Simulation summary

r²SCAN gives SrMg3SnN4 [Cm, monoclinic] a LTC in the direction of easiest heat flow at 300 K from the phonon Boltzmann equation at the r2SCAN level of 8.98 W/(m K).
r²SCAN predicts that La6MgAg5 [Immm, orthorhombic] has a number of 5d electrons per lanthanum atom in filled states of 2.3, a band center ε_5d − EF of occupied La states of -1.57 eV, a number of 4f electrons per lanthanum atom in filled states of 0.1, a band center ε_4f − EF of occupied La states of -1.33 eV, a number of 4d electrons per silver atom in filled states of 9.7 and a band center ε_4d − EF of occupied Ag states of -5.04 eV.
r²SCAN+rVV10 gives a PrCd(100) (Pm-3m)/CdS(100) (F-43m) stack (remark: this method failed a lab check: work of separation) an ideal work of separation (W_sep) of 2.49 J/m^2.
r²SCAN predicts that CrFe3 [Pm-3m] has a density of 7.63 g/cm^3, a decomposition energy (negative if stable) of 156 meV/atom, a cohesive energy (E_coh) of 4.21 eV atom⁻¹ and a DOS at EF of 0.75 per eV per atom.
r²SCAN+U predicts that PaU4O10 [I4/m] has a saturation magnetization of 0.51 T and a degree of spin polarisation at the Fermi energy of 100 %.
r²SCAN predicts that SrPt2O6 [P-31m, trigonal] (at 300 K) has a median vg of heat-carrying phonons along the κ_max direction of 1.9 km/s and a median τ of heat-carrying phonons along the κ_max direction of 10 ps.
r²SCAN predicts that tin-119 Mössbauer spectra of Gd3Au7Sn3 [P63/m, hexagonal] has an average Mössbauer isomer shift (IS) referenced to CaSnO3 or SnO2 of 1.85 mm/s.
SevenNet-0+D3(BJ) (machine-learned potential) gives a two-dimensional structure of ordered TlOCl0.5Br0.5 [Pmm2, orthorhombic] (3 layers) a cleaving energy of 0.23 J/m^2.
HSE06 predicts that Sc2SnN3 [Immm, orthorhombic] has a minimum optical phonon frequency ω_min at the Γ point (imaginary modes negative) of 63.34 cm⁻¹.
r²SCAN gives Mo3Ni2Pt4 [C2/m] a mean Bader charge on molybdenum atoms of 0.93 e, a mean Bader charge on nickel atoms of 0.03 e and a mean Bader charge on platinum atoms of -0.72 e.
r²SCAN gives RuPd8 [I4/mmm, tetragonal] a Ru 4d contribution to N(EF) in states per eV per Ru atom of 0.64 and a Pd 4d contribution to N(EF) in states per eV per Pd atom of 0.87.
r²SCAN predicts that Sc3NiRh2In3 [P-62m, hexagonal] has an ε2 at 0.5 eV excluding the intraband (Drude) term of 74, an ε2 at 0.75 eV excluding the intraband (Drude) term of 43, an ε2 at 1 eV excluding the intraband (Drude) term of 26, an ε2 at 1.25 eV excluding the intraband (Drude) term of 20, an ε2 at 1.5 eV excluding the intraband (Drude) term of 21 and an ε2 at 2 eV excluding the intraband (Drude) term of 21.